Calculations on La3ZnAl2 [P4/mmm] with r2SCAN meta-GGA yield a cell volume of 163.9 Å³ and a number of atoms in the cell of 6. With PBE+U, we obtain for Ni8GdSi3 [No. 15] a unit cell volume (48 atoms) of 592.8 Å³. Calculations on Mn3Cu2Te4 [No. 111] with r2SCAN+rVV10 yield a unit cell volume (Z = 1) of 232.1 Å³ and a volume per atom of 25.79 Å³. Calculations on Cu3IrLa2 [No. 69] with r2SCAN meta-GGA yield a unit cell volume (48 atoms) of 1001 Å³. Calculations on TaCuK2Se4 [No. 70] with HSE06 hybrid DFT yield a cell volume V of 1939 Å³ and a number of formula units Z of 8. Calculations on Pd5Mn24 [No. 5] with r2SCAN meta-GGA yield a cell volume V of 833.5 Å³ and a number of formula units Z of 2. With r2SCAN meta-GGA, we obtain for CaLaCu4 [Imm2] a conventional cell volume of 229.0 Å³ and a number of atoms in the cell of 12. Calculations on NiTiGe [No. 62] with r2SCAN+rVV10 yield a conventional cell volume (Z = 4) of 163.1 Å³. With r2SCAN meta-GGA, we obtain for Ba4Nb2WO12 [R3m] a unit cell volume (hexagonal axes) of 815.7 Å³ and a number of formula units Z of 3. With r2SCAN meta-GGA, we obtain for Hf5Ge3 [No. 193] a cell volume V of 302.4 Å³, a number of atoms in the cell of 16 and a volume per atom of 18.90 Å³. Calculations on ZnMgNa4Si2O8 [No. 1] with MACE-MPA-0 (machine-learned potential) yield a unit cell volume of 210.7 Å³ and a number of formula units Z of 1. Calculations on V2CaSr2O7 [No. 38] with DFT (PBEsol) yield a unit cell volume of 566.3 Å³ and a number of atoms in the cell of 48.